Calculated properties

- MgBeS2 in Pmn21: r2SCAN+rVV10 ρ_calc 2.52 g/cm³, energy above the lowest-energy combination of other phases 50 meV atom⁻¹, atomization energy per atom 4.38 eV per atom